compound	symmetry	theory	result
tetragonal NiIrW₂	P4/mmm	PBEsol	unit-cell volume 55.64 Å³; number of atoms in the cell 4
monoclinic VCr₄TlS₈	Cm	r2SCAN	unit-cell volume (28 atoms) 523.0 Å³
orthorhombic TaN	Cmcm	r2SCAN	unit-cell volume 85.92 Å³; number of formula units Z 4; volume per atom 10.74 Å³
LiNbO3-type ReLiO₃	-	r2SCAN+rVV10	unit-cell volume (hexagonal axes, Z = 6) 297.3 Å³
trigonal Ni₃Ca₄C₁₈	P3̄m1	r2SCAN+rVV10	unit-cell volume (25 atoms) 287.2 Å³
A-type Nd₂O₃	-	PET-OMat-S (machine-learned potential)	unit-cell volume (5 atoms) 78.36 Å³
cubic CdLu₂Se₄	Fd3̄m	PET-OMat-S (machine-learned potential)	unit-cell volume (Z = 8) 1578 Å³
monoclinic Be₂Si₂PSb₃	C2	HSE06	unit-cell volume 354.0 Å³; number of atoms in the cell 16
rhombohedral (C₃H₉S)₂(B₁₂H₁₂)	R3̄	r2SCAN+rVV10	unit-cell volume (hexagonal axes, Z = 3) 1736 Å³; volume per atom 11.57 Å³
CrV2CN2	Fmmm	MACE-MPA-0 (machine-learned potential)	unit-cell volume (Z = 4) 204.9 Å³
cubic PtSi₂	Fm3̄m	TPSS	unit-cell volume 193.1 Å³; number of formula units Z 4
Sr3SnO4	P4/mmm	r2SCAN	unit-cell volume 136.0 Å³; number of formula units Z 1; volume per atom 17.00 Å³
AuAg	P63/mmc	PBE	unit-cell volume (Z = 2) 85.32 Å³
Pt4Ag	I4/m	r2SCAN+D3(BJ)	unit-cell volume (Z = 2) 153.5 Å³; volume per atom 15.35 Å³
cubic BiIn₈As₇	F4̄3m	r2SCAN+rVV10	unit-cell volume (64 atoms) 1872 Å³
RbCuC2	P4/mmm	SCAN	unit-cell volume (4 atoms) 98.20 Å³